At the r2SCAN with HSE06 band edges level, SnSr on top of HfO2 (remark: a learned potential made the glass; doubtful) shows a p-SBH of 4.64 eV.